sodium ruthenium bromide Na2RuBr6 [R-3]; LDA (remark: another spin order may be lower); net magnetic moment: 1.98 μB per formula unit
sodium rhodium fluoride Na3RhF6 [P21/c]; PBEsol; net magnetic moment: 0.00 μB per formula unit
francium iron fluoride FrFeF6 [R-3m]; r²SCAN+U; net magnetic moment: 0.00 μB per formula unit
tantalum aluminum carbide Ta5Al3C [P63/mcm]; LDA; net magnetic moment: 0.00 μB per formula unit
hexagonal Mn5Si3 [P63/mcm]; RPBE; net magnetic moment: 12.2 μB per formula unit
LiAgF3 [P-1]; r²SCAN; net magnetic moment: 0.00 μB per formula unit
strontium tin sulfide SrSnS3 [Pnma]; HSE06+D3; net magnetic moment: 0.00 μB per formula unit
intermetallic ZrNb5In2 [P-4m2]; r²SCAN+rVV10; net magnetic moment: 0.00 μB per formula unit